Task: estimate the HSEsol result for cubic CsSnBr3 (space group Pm-3m).
Answer: total spin moment 0.00 μB/formula unit

Q: What does r2SCANh give for Hg₈Zn₇VO₁₆ (space group C2/m)?
A: The magnetic moment per formula unit is 2.00 μB.

Q: What does TASK give for Rb2LiCrI6 (space group P-3m1) (remark: other calculations of this phase find no net moment)?
A: The net magnetic moment is 3.00 μB/formula unit.

Q: What does r2SCAN give for AcBi₂O₄Cl (space group P4/mmm)?
A: The magnetic moment per formula unit is 0.00 μB.

Q: What does r2SCAN give for BP₃ (space group R-3m)?
A: The net magnetisation is 0.00 μB per formula unit.

Task: estimate the PBE result for double perovskite Ba₂CuWO₆ (remark: doubtful: the run may have ended in a false, metastable or unconverged electronic or spin state).
Answer: magnetic moment per formula unit 0.00 μB

Task: estimate the r2SCAN result for Rb₂Na₃TlO₄ (space group P2₁/m).
Answer: magnetic moment 0.00 μB/formula unit

Q: What does r2SCAN+rVV10 give for Ba₆Sb₂NSe (space group P2₁/c)?
A: The total spin moment per formula unit is 0.99 μB.

Q: What does r2SCAN give for Y2S3 (space group Fddd)?
A: The total magnetic moment per formula unit is 0.00 μB.

Q: What does r2SCAN+U give for Nb₂WO₇F (space group Cmmm)?
A: The magnetic moment is 0.00 μB/formula unit.

Task: estimate the r2SCAN result for NaNbS₂ (space group P6₃/mmc).
Answer: total spin moment 0.00 μB per formula unit

Q: What does PBEsol give for CuCoNi (space group I4mm) (remark: doubtful; another spin order may be lower)?
A: The magnetic moment is 2.17 μB per formula unit.

Q: What does r2SCAN give for VNi₄Al₅ (space group P4/mmm)?
A: The magnetic moment is 0.00 μB/formula unit.

Task: estimate the r2SCAN+rVV10 result for CsScH₂As₂O₈ (space group P2₁/c).
Answer: magnetic moment per formula unit 0.00 μB

Task: estimate the r2SCAN result for Ag₂NbO₃ (space group Pmma).
Answer: magnetic moment per formula unit 0.00 μB

Task: estimate the r2SCAN result for Ti₄Pd₃Cu₂ (space group C2/m).
Answer: total magnetic moment 0.00 μB per formula unit

Q: What does r2SCAN give for La4Mg3Co2 (space group P2/m) (remark: the magnetic order is undecided)?
A: The net magnetic moment is 0.00 μB/formula unit.

Task: estimate the r2SCAN+rVV10 result for CsRbBr₅Cl (space group R3m).
Answer: net moment per formula unit 0.00 μB

Task: estimate the r2SCAN+rVV10 result for MgH₂F₄ (space group P2₁/c).
Answer: total magnetic moment 0.00 μB/formula unit

Task: estimate the r2SCAN+U result for Cr₁₆O₂₅ (space group P-3).
Answer: total spin moment 0.00 μB per formula unit

Task: estimate the r2SCAN result for Li2Cu2ZrSe4 (space group C2/m).
Answer: magnetic moment 0.00 μB per formula unit

Q: What does r2SCAN+rVV10 give for Al₄As₂Se₃ (space group P4₂/mcm)?
A: The total magnetic moment per formula unit is 0.00 μB.

Task: estimate the LDA result for TaCrIrNi (space group Pmmm).
Answer: total spin moment 0.00 μB/formula unit

Q: What does r2SCAN give for Lu₂FeB₆ (space group Pbam)?
A: The total spin moment per formula unit is 0.00 μB.

Q: What does PBEsol give for NdTeCl (space group P4/nmm) (remark: other calculations of this phase find no net moment)?
A: The total magnetic moment is 3.04 μB/formula unit.

Q: What does r2SCAN give for L12 TiIr₃?
A: The net magnetisation is 0.00 μB per formula unit.

Q: What does r2SCAN give for NdAlO₃ (space group R-3c) (remark: 4f moments left out)?
A: The net magnetisation is 0.00 μB per formula unit.

Task: estimate the r2SCAN+rVV10 result for LiLa(CN2)2 (space group P21/m).
Answer: magnetic moment 0.00 μB/formula unit

Task: estimate the r2SCAN+rVV10 result for Mg2Sc2Te5 (space group C2/c).
Answer: total magnetic moment 0.00 μB per formula unit

Q: What does r2SCAN give for CaGeP₂S₆ (space group P1)?
A: The magnetic moment is 0.00 μB/formula unit.

Q: What does PBEsol give for VS (space group Pnma)?
A: The total spin moment per formula unit is 0.00 μB.

Task: estimate the r2SCAN result for Ru₂Ir₉Co (space group P4/mmm) (remark: doubtful; other calculations of this phase find no net moment).
Answer: magnetic moment per formula unit 2.07 μB